Computed values

Within BLYP, Ti2TaVMn (#42) is found to have a magnetic moment per formula unit of 0.00 μB. Within r²SCAN, V3GaC (#63) is found to have a total magnetic moment of 0.00 μB/formula unit. WCrN2 (#156) was studied in r²SCAN (remark: another spin order may be lower), where its total spin moment equals 2.03 μB per formula unit. Within PBEsol+SOC, HfTiCoSi2 (I-4m2) (remark: another spin order may be lower) is found to have a total spin moment per formula unit of 1.06 μB.